First-principles data

Formula  Symmetry  System  Method  Remark  Result
film of cubic YPd₃(110) on cubic zirconium oxysulfide (110)  -  -  r²SCAN+rVV10  this method failed a lab check: work of separation  work of interfacial separation 1.82 J m-2
LuOs3B2  P6/mmm  -  r²SCAN  -  ρ 16.20 g/cm3; ΔE vs. competing phases 89 meV per atom; cohesive energy Ec 7.21 eV/atom; electronic density of states at the Fermi level N(EF) 0.45 per eV per atom
AlPtZr  P6̄2c, hexagonal  -  r²SCAN  -  Zr 4d projected DOS at the Fermi level (states/eV per Zr atom) 1.01; Pt 5d projected DOS at the Fermi level (states/eV per Pt atom) 0.25; Al 3p projected DOS at the Fermi level (states/eV per Al atom) 0.41
Ge₄La₂Ni₃Sc  P4̄m2, tetragonal  -  r²SCAN  -  small-sphere absorption in water over the 400–700 nm range 16 μm²/μm³; small-sphere absorption in water over the 700–1350 nm range 6.5 μm²/μm³
Rb3TcO3  Cmcm  -  r²SCAN shifted to the HSE06 gap  -  direct-transition absorption onset at α = 1 × 10⁴ cm⁻¹ 3.10 eV; computed onset energy in excess of the band gap Eg 0.03 eV; direct-transition absorption onset at α = 10 × 10⁴ cm⁻¹ 3.99 eV; 589 nm absorption coefficient due to k-conserving transitions 0.00 per μm; maximum theoretical PV efficiency for a 0.5-micrometer-thick absorber (direct absorption only) 2.6 %
IrNiPtRh  P4mm, tetragonal  -  r²SCAN  -  normalized volume derivative of the magnetic moment, (V/M)(dM/dV) 7.79; K 266 GPa
Al₃Cu₂Sr  P6/mmm, hexagonal  -  r²SCAN  -  phonon-limited in-plane resistivity ρab at room temperature 11.51 micro-ohm cm; phonon-limited resistivity along the c axis at room temperature 7.899 micro-ohm cm; electron-phonon coupling strength λ 0.258; conduction-electron mean free path at room temperature 16.23 nm
CsCuSe₃Th  Cmcm, orthorhombic  -  r²SCAN+rVV10  -  modulus of the copper nuclear quadrupole coupling e²Qq/h 1.82 MHz; highest ν_NQR(Cu) 0.927 MHz; EFG Vzz (Th) 7.93 ×10²¹ V/m²; EFG asymmetry (Th) 0.99; modulus of the thorium nuclear quadrupole coupling e²Qq/h 596 MHz; highest ν_NQR(Th) 158 MHz
tetragonal Ba₂MgO₇Si₂  -  oxygen 1s core state  HSE  -  BE relative to the VBM 526.87 eV
Ti3P-type Nb₃Si  P4₂/n, tetragonal  -  r²SCAN  -  vibrational Helmholtz free energy at 50 K 41 meV per atom; vibrational Helmholtz free energy at 100 K 38 meV per atom; vibrational Helmholtz free energy at 200 K 24 meV per atom; vibrational Helmholtz free energy at 298 K 0.0 meV per atom; vibrational Helmholtz free energy at 600 K -114 meV per atom; vibrational Helmholtz free energy at 1000 K -325 meV per atom
O₄Tl₃V  Imm2, orthorhombic  -  r²SCAN  -  average Bader volume of Tl 29.1 Å^3; average Bader volume of V 7.6 Å^3; average Bader volume of O 15.6 Å^3
Ca₂Pd₂Si  Immm, orthorhombic  -  r²SCAN  metallic, and in good metals electrons carry most of the heat  carrier thermal conductivity at room temperature according to the Wiedemann–Franz law 37 W/m-K; Pugh's ratio B/G 2.22; speed of longitudinal sound waves 4.86 km s⁻¹; shear wave velocity 2.58 km s⁻¹; Debye velocity 2.88 km s⁻¹; Debye temperature TD 312 K; minimum lattice thermal conductivity κ_min 0.74 W/m-K
Cd₇Te₈Zn  P3m1, trigonal  -  GGA-PBEsol  -  incompressibility 42 GPa
Cu2ZnSnSe2S2  Fmm2  -  r²SCAN + SOC  The undoped crystal's own electrons and holes change the coefficient by 10 μV/K or more up to 10¹⁸ per cm³ at 300 K, up to 10¹⁹ at 600 K and up to 10²⁰ at 900 K, and the second set's often at heavier doping and lower temperature too. Those values, of which some even have their sign reversed, hang on the gap, and on giving electrons and holes the same relaxation time. r2SCAN usually makes a gap too narrow. HSE06 gives these bands a gap of 0.82 eV  Seebeck coefficient S (undoped, DOS scattering, 300 K) -227 μV/K; Seebeck coefficient S (undoped, DOS scattering, 600 K) -112 μV/K; Seebeck coefficient S (undoped, DOS scattering, 900 K) -76 μV/K
Co2HfSiGe  P4/mmm  2 + 2 superlattice  BEEF-vdW  -  D(E) averaged from about 0.4 eV below to about 0.4 eV above EF 0.644 states/eV per atom
film of cubic ytterbium(110) on tetragonal HgCdTe₂(100) [zincblende (110)]  -  -  r²SCAN+rVV10  this method failed a lab check: work of separation  work of interfacial separation 2.34 J m-2
CuGa₅Mg  P4/mmm, tetragonal  -  r²SCAN  -  unscreened Drude plasma energy 8.51 eV; ħω of the lowest plasmon 13.94 eV; plasmonic figure of merit −ε′/ε″ at 633 nm 1.0; solar absorptance αs (opaque) 17 %; luminous transmittance T_lum for a 10 nm thin film 11 %; hyperbolic spectral bandwidth Δ(ħω) 0.00 eV
As₃CuTi₂  P4̄m2, tetragonal  -  HSE  -  computed energy gap 0.00 eV
CaO₂₀P₇Y  C2/c, monoclinic  -  r²SCAN  -  me* 0.58 m₀
AgOTeY  R3̄m, rhombohedral  -  HSE  -  minimum optical phonon frequency ω_min at the Γ point (imaginary modes negative) 71.56 cm^-1
CdGaMgTi  Pmmm, orthorhombic  -1.5% isotropic strain within the (010) plane  r²SCAN  -  D(E) averaged from about 0.2 eV below to about 0.2 eV above EF 0.457 states/eV per atom; avg. Fermi velocity vF 4.459 10⁵ m/s; E(ε) − E(0) 4.763 meV per atom; average in-plane stress (tensile positive) -2.692 GPa
K₈PoSb₂  Immm, orthorhombic  -  r²SCAN+rVV10  -  a-axis hole mass mh,a 1.5 m₀; mh* (∥ c) 8.6 m₀; b-axis hole mass mh,b 9.0 m₀
GeSb₇Ti₄  Pm, monoclinic  -  r²SCAN  -  occupation n_3d per Ti atom 3.0; occupied Ti 3d band centre relative to EF -1.77 eV; occupation n_4s per Ge atom 1.5; occupied Ge 4s band centre relative to EF -8.43 eV; occupation n_4p per Ge atom 2.8; occupied Ge 4p band centre relative to EF -3.61 eV
P₄U₃Y  Cmmm, orthorhombic  -  r²SCAN  -  net magnetic moment μ 1.00 Bohr magnetons per atom
Mg2ZnCoF8  P-1  -  SevenNet-0 (machine-learned potential)  -  cell volume per atom 11.8 Å³/atom
Cs₂K₄PdPt₃Rb₂Te₈  P1, triclinic  -  rev-vdW-DF2  doubtful: it includes the strain energy of another functional's geometry  CsRbK₂Pt₂Te₄–CsRbK₂Pd₂Te₄ mixing energy (C2 endmembers as reference) 0.624 meV per atom
Al₂MnTe₄  Pnma, orthorhombic  -  r²SCAN+rVV10  -  occupation n_3d per Mn atom 5.4; centre of gravity of the occupied Mn 3d states with respect to the top of the valence band -3.43 eV; occupation n_3p per Al atom 1.8; occupation n_5s per Te atom 1.7; centre of gravity of the occupied Te 5s states with respect to the top of the valence band -11.47 eV; occupation n_5p per Te atom 4.5
Cu3Au-type Pd₃Sn  -  (221) slab  LDA  -  workfunction 4.88 eV
Gd2MoO6  C2/c  -  r²SCAN+U+rVV10  -  ρ 7.17 g/cm3; ΔE vs. competing phases -58 meV per atom
1T-Se₂Ta  -  under uniaxial strain of -1.6% in the [112̄0] direction  r²SCAN+D3(BJ)  -  minimum optical phonon frequency ω_min at the Γ point (imaginary modes negative) 154.6 cm^-1
Mn₅Si₂V  R3̄m, rhombohedral  -  r²SCAN  -  colour parameter L* 78; a* 0.00; color parameter b* -5; metric chroma C*ab 5
B₂InIr₅Sc₂  P4/mbm, tetragonal  -  r²SCAN  -  D(EF) with spin-orbit interaction 0.15 per eV per atom